Computed values

compound; symmetry; theory; result
Co2PaUO8; I-4m2; r²SCAN+U; spin contribution to the total magnetic moment with SOC 1.00 μB per formula unit
BaCaAuSi3; Fmmm; r2SCAN; "elastic constant C44 21.7 GPa; elastic constant C55 62.7 GPa; elastic constant C66 39.4 GPa"